Simulation summary

When V2Fe2PtNi3 in I4mm is calculated with PBEsol, the volume of the conventional unit cell (Z = 2) is 187.4 Å³.

When Cs$_2$Rb$_6$Te$_3$Se in Fmm2 is calculated with HSE06, the volume of the conventional unit cell is 2493 Å³ and the number of atoms in the cell is 48.

When Hf$_2$ZnN in R-3m is calculated with PBEsol, the conventional cell volume (hexagonal axes) is 180.8 Å³ and the number of atoms in the cell is 12.

We ran r²SCAN on NaBiCu$_2$O$_4$ in Cmcm and found that its unit cell volume is 416.6 Å³, its number of atoms in the cell is 32 and its volume per atom is 13.02 Å³.

We ran PBEsol on Hf2SnBiSb2 in Cm and found that its unit cell volume is 572.7 Å³ and its number of formula units Z is 4.

We ran r²SCAN on Ba(IO$_3$)$_2$ in P-3 and found that its unit cell volume is 170.1 Å³ and its number of atoms in the cell is 9.

We ran SCAN on scrutinyite-type SnO$_2$ and found that its volume of the conventional unit cell (Z = 4) is 142.4 Å³.

When Ag$_3$GaTe$_4$ in I-42m is calculated with PET-OMat-S (machine-learned potential), the unit cell volume is 505.8 Å³ and the number of formula units Z is 2.

When Sr$_2$ZnTe$_2$F$_2$ in P-4m2 is calculated with LDA, the cell volume is 158.4 Å³ and the number of atoms in the cell is 7.

When PrRhGe$_3$ in I4mm is calculated with r²SCAN, the unit cell volume (10 atoms) is 196.1 Å³ and the volume per atom is 19.61 Å³.

We ran r2SCAN+U on BeFe2O4 in Pnma and found that its unit cell volume (Z = 4) is 264.3 Å³.

When Ta$_3$NbSb$_4$O$_4$ in P1 is calculated with optPBE-vdW, the unit-cell volume is 220.7 Å³ and the number of atoms in the cell is 12.

When SrCaMg$_4$Al$_2$Sn$_2$ in Amm2 is calculated with PBEsol, the unit cell volume is 508.6 Å³ and the number of formula units Z is 2.

We ran r²SCAN on Ti$_3$Ta$_3$N in Fd-3m and found that its unit cell volume (Z = 16) is 1753 Å³.

We ran r2SCAN+D3(BJ) on ordered BeSe$_{0.5}$S$_{0.5}$ in P-4m2 and found that its conventional cell volume is 62.35 Å³ and its number of atoms in the cell is 4.

We ran r²SCAN on ZrAgInAl in Pmmm and found that its conventional cell volume (4 atoms) is 76.88 Å³ and its volume per atom is 19.22 Å³.